First-principles data

Calculations on Rb2LiFeF6 (space group Fm-3m) with r2SCAN+U yield a largest spin moment within a sphere of 4.09 μB. With r2SCAN, we obtain for Au4VHf (space group P4/mmm, tetragonal) a largest spin moment within a sphere of 2.27 μB.